DFT results

| formula | symmetry | system | method | remark | result | measured |
|---|---|---|---|---|---|---|
| LiIn2TiCl6 (lithium indium titanium chloride) | P-1 | - | r²SCAN+U | - | formation energy from the elements -1.56 eV per atom | - |
| Al2BN2Sb | P3m1 | - | r²SCAN-L | - | V/N 13.4 Å3/atom | - |
| trigonal Na4UO11C3 | - | - | r2SCAN | - | distance to the convex hull 0.0 meV atom⁻¹; cohesive energy (E_coh) 5.52 eV per atom; theoretical density 3.74 g/cm3; formation energy with SOC -2.169 eV per atom | Na4UO11C3 (čejkaite): density = 3.67 g/cm³ |
| Au2ScRuO6 (gold scandium ruthenium oxide) | Cmmm | - | r2SCAN | - | theoretical density 6.86 g/cm3; ΔE vs. competing phases 166 meV atom⁻¹; cohesive energy (E_coh) 4.65 eV per atom; density of states at the Fermi level 0.34 per eV per atom | - |
| BaZrN2 (barium zirconium nitride) | I-42d | - | PET-OMat-S (machine-learned potential) | - | lowest Γ-point phonon frequency excluding acoustic modes (imaginary reported as negative) 99.74 cm^-1 | - |
| Ba2Sb3 | P21/c | (001) surface, ending in half a plane of Ba over half a plane of Ba and Sb | r²SCAN+rVV10 | - | directionally averaged tensile surface stress -0.1 N/m | - |
| TiIr | Cmmm | +1.5% biaxial strain in the (001) plane, other dimensions held | MS2 | - | density of states N(E) averaged over approximately EF ± 0.2 eV 0.655 states/eV per atom; ⟨vF⟩ 3.491 10⁵ m/s | - |
| TaCu3Te3Se | R3m | - | HSE06 + SOC | - | intrinsic Seebeck coefficient along the a axis at 900 K 459 μV/K; intrinsic Seebeck coefficient along the c axis at 900 K 322 μV/K | - |
| FeTiB glass (atomic ratio Fe:Ti:B = 73:12:15) | - | - | r2SCAN | a learned potential made the glass | mass per unit volume 7.00 g/cm3 | - |
| Sc3Zn9Ga2 | Immm | - | r2SCAN | - | Zn–Zn nearest-neighbor distance 2.41 Å; minimum zinc–gallium bond distance d_min 2.51 Å; minimum scandium–zinc bond distance d_min 2.91 Å | - |
| CoNi2Ir intermetallic | P2/m | - | r2SCAN | - | ε2 at 3 eV excluding the intraband (Drude) term 16; ε2 at 5 eV excluding the intraband (Drude) term 5.3 | - |
| Rb2MgNp2Se6 (rubidium magnesium neptunium selenide) | C2/m | - | r²SCAN+rVV10 | - | average Bader volume per Rb atom 29.2 Å³; average Bader volume per Mg atom 6.5 Å³; average Bader volume per Np atom 20.2 Å³; average Bader volume per Se atom 38.5 Å³ | - |